First-principles data

[r²SCAN+rVV10] C₇H₆AgNO₂ [No. 33]: bulk modulus B0 = 17 GPa
[HSE06] rock-salt indium monoselenide [No. 225]: bulk modulus B0 = 57 GPa [experiment: bulk modulus = 51.2 GPa (rock-salt, high-pressure phase, extrapolated to zero pressure, powder XRD)]
[r²SCAN+rVV10] Na2MnSnSe4 [I-4]: me* = 0.53 m_0
[r²SCAN+rVV10] Sr₂BiInSe₅ (100) surface [No. 36], terminated by Sr₂BiInSe₅ over Sr₂BiInSe₅, from the bulk band edges: surface ionization potential = 5.08 eV
[r²SCAN with HSE06 band edges] Cs₄Mg₃H₁₀ [No. 64], Li substitutional on Mg, crystallographic site 4a located at 0, 0, 0: ε(+1/-1) − Ev = 2.15 eV, Ec − ε(+1/-1) = 2.12 eV
[r2SCAN] Na₂TiF₆ (sodium hexafluorotitanate) [No. 150]: phonon frequency ω of the mode with the highest Raman intensity = 599 1/cm, area percentage of the strongest Raman peak = 42, scattering efficiency of the strongest Raman line = 38 ×10⁻⁹ per cm per sr, total Raman scattering efficiency = 90 ×10⁻⁹ per cm per sr, mean ε∞ = 2.06
[HSE06] ZnAlON [No. 26], O vacancy (remark: further charges may be stable): ε(+2/0) − Ev = 1.36 eV, Ec − ε(+2/0) = 2.08 eV
[MACE-MPA-0 (machine-learned potential)] Mg₆Hf₂ZrIn₃ [No. 12], pressure: 8 GPa: lowest zone-center optical phonon frequency (negative if imaginary) = 76.38 1/cm
[r2SCAN] Hg₂ZnSe₃ (112̄0) surface [No. 156], 8.4 Å thick film: average nearest-neighbor distance = 2.510 Å, film thickness measured between the outermost atomic centers = 7.057 Å, minimum interatomic distance = 2.401 Å
[r2SCAN] Ta₂Nb₂Mn [No. 139]: real relative permittivity (n² − k²) at 633 nm = -3.1, ε″(633 nm) = 29
[r²SCAN shifted to the HSE06 gap] Ba2RhRuO6 [C2/m]: index of refraction at 589 nm along a principal axis tilted 46° from a = 3.07, RI at 589 nm (along b) = 3.13, n(589 nm) at 28° from c = 3.23
[LDA] rhombohedral tungsten disulfide, shear strain of +2.4% between the [112̄0] and [11̄00] directions: lowest zone-center optical phonon frequency (negative if imaginary) = 298.3 1/cm
[r²SCAN+U] K₂CuPd₃F₁₂ [No. 12]: average volume per atom = 16.6 Å³/atom
[r2SCAN] NaHgAsO₄ [No. 63]: effective electron mass in the c direction = 0.19 m_0, electron mass parallel to the b-axis = 0.49 m_0, electron effective mass along a = 0.67 m_0
[r²SCAN and r²SCAN+rVV10] ordered Cd₀.₂Zn₀.₈Te₀.₈S₀.₂ [No. 44] (remark: signs depend on the cell's orientation): r13 Pockels coefficient = 3.59 pm/V, r51 Pockels coefficient = 3.51 pm/V, r42 Pockels coefficient = -3.48 pm/V, r23 Pockels coefficient = -3.29 pm/V, r33 Pockels coefficient = 0.08 pm/V
[r2SCAN] TiPdPt₄ [No. 65]: magnitude of e²qQ/h at the Pd site = 118 MHz, highest nuclear quadrupole resonance frequency of palladium = 34.8 MHz
[HISS] ordered CuIn₀.₅Al₀.₅SSe [No. 1]: bulk modulus B0 = 71 GPa
[r2SCAN] ZrNb₂B₄ [No. 71]: magnitude of e²qQ/h at the Nb site = 34.1 MHz, highest nuclear quadrupole resonance frequency of niobium = 5.69 MHz
[PBEsol] Sr₂CN₂BrI [No. 8]: harmonic average of the effective mass of holes over crystal directions = 1.114 m_0, Hill-averaged shear modulus GH = 12.03 GPa, polycrystalline Young's modulus (Hill) = 31.57 GPa, νH = 0.312, longitudinal sound velocity vl (polycrystalline) = 3.293 km/s
[r2SCAN] Sc₆Sn₂P [No. 189]: EFG tensor eigenvalue Vzz for Sn = 11.0 ×10²¹ V/m², EFG asymmetry parameter η at the Sn site = 0.00, EFG tensor eigenvalue Vzz for P = -2.80 ×10²¹ V/m², EFG asymmetry parameter η at the P site = 0.00
[r2SCAN] La₄Pt₇ [No. 21]: La 5d PDOS at EF (states/eV/La atom) = 0.61, La 4f PDOS at EF (states/eV/La atom) = 0.063, Pt 5d PDOS at EF (states/eV/Pt atom) = 0.20
[r2SCAN] ordered ZnTe₀.₂₅Se₀.₅S₀.₂₅ [No. 121]: ΔE_hull = 22 meV per atom, cohesive energy per atom = 2.81 eV per atom, calculated density = 5.17 g/cm^3, DFT+SOC formation energy = -0.788 eV per atom
[r2SCAN] RuRhPt [No. 44]: unscreened plasma frequency = 6.82 eV, rms band velocity at the Fermi level = 4.81 ×10⁵ m/s, ρ0 × λ = 5.50 ×10⁻¹⁶ Ω m², plasma frequency along the direction where it is lowest = 6.40 eV, ωp,max = 7.44 eV, ρλ product along the best axis = 4.66 ×10⁻¹⁶ Ω m²
[r2SCAN] Ba₃Al₅ (0001) surface [No. 194], terminated by half a layer of Ba over Al: surface energy per unit area = 0.45 J m-2